Simulation summary

Formula & Symmetry & Theory & Remark & Result \\
\hline
Co3Rh5 & P4/mmm & DFT (PBEsol) & - & unit cell volume 99.05 Å³; number of atoms in the cell 8 \\
YScCTe & #164 & PET-MAD-S 1.6 (machine-learned potential) & - & cell volume V 161.6 Å³; number of atoms in the cell 8 \\
OsPtO$_{4}$ & #65 & RPBE & - & volume of the unit cell 136.4 Å³; number of formula units Z 2 \\
TlMoCl$_{6}$ & #166 & r2SCAN+U+rVV10 & - & unit cell volume (hexagonal axes) 630.0 Å³; number of atoms in the cell 24 \\
TaInB$_{4}$ & #47 & DFT (PBEsol) & - & unit cell volume (6 atoms) 60.56 Å³; volume per atom 10.09 Å³ \\
vanadium & #191 & MS2 & - & unit cell volume 40.71 Å³; number of atoms in the cell 3 \\
SrMgAg$_{2}$Al & #119 & r2SCAN meta-GGA & - & unit cell volume (Z = 2) 233.7 Å³ \\
Bi$_{2}$OTe$_{2}$ & #129 & DFT (PBE) & - & unit cell volume 292.3 Å³; number of atoms in the cell 10 \\
VMnFe$_{4}$ & #187 & DFT (PBE) & doubtful & unit-cell volume 142.5 Å³; number of atoms in the cell 12; volume per atom 11.87 Å³ \\
BaZn2GeSi & I4mm & HSE06 hybrid DFT & - & volume of the conventional unit cell (10 atoms) 212.2 Å³ \\
Ba$_{3}$Pt$_{7}$Ga$_{2}$ & #12 & MACE-MPA-0 (machine-learned potential) & - & unit-cell volume (24 atoms) 502.5 Å³ \\
fcc antimony & - & DFT (PBEsol) & - & unit cell volume (4 atoms) 104.7 Å³ \\
RbNa2B3O6 & Cc & HSE06 hybrid DFT & - & cell volume 647.0 Å³; number of formula units Z 4 \\
SiAsH$_{6}$F & #160 & rev-vdW-DF2 & - & unit cell volume (hexagonal axes, 27 atoms) 412.3 Å³ \\
KBa$_{2}$Ta$_{3}$O$_{10}$ & #38 & r2SCAN meta-GGA & - & unit cell volume 488.0 Å³; number of formula units Z 2 \\
C$_{18}$H$_{10}$Cl$_{4}$N$_{2}$ & #2 & r2SCAN+rVV10 & - & cell volume V (Z = 2) 784.7 Å³ \\
TiNiSi-type MnCoSi & - & r2SCAN meta-GGA & - & unit cell volume 144.0 Å³; number of formula units Z 4 \\
L10 CoNi & P4/mmm & DFT (PBEsol) & - & unit cell volume 20.73 Å³; number of atoms in the cell 2; volume per atom 10.37 Å³ \\
MgZnGe$_{2}$O$_{6}$ & #146 & rigid-ion Morse (force field) & - & unit cell volume (hexagonal axes) 294.8 Å³; number of formula units Z 3; volume per atom 9.826 Å³ \\
CsHO & #36 & HSE06 hybrid DFT & - & volume of the unit cell (12 atoms) 232.3 Å³ \\
BeCdHgS$_{3}$ & #156 & r2SCAN meta-GGA & - & volume of the conventional unit cell 130.2 Å³; number of atoms in the cell 6 \\
rhombohedral nickel carbide & - & r2SCAN meta-GGA & - & cell volume V (hexagonal axes, 24 atoms) 229.9 Å³; volume per atom 9.580 Å³ \\
Ru$_{2}$Cu$_{2}$Zn$_{3}$Cd & #69 & r2SCAN+SOC & - & unit cell volume (32 atoms) 438.9 Å³; volume per atom 13.72 Å³ \\
HgZn$_{4}$Se$_{2}$Te$_{3}$ & #160 & DFT (PBEsol) & - & conventional cell volume (hexagonal axes) 808.9 Å³; number of atoms in the cell 30 \\